Simulation summary

## rock-salt CdTe [Fm-3m, No. 225]
PET-OMat-S (machine-learned potential) results
volume of the conventional unit cell (Z = 4): 230.9 Å³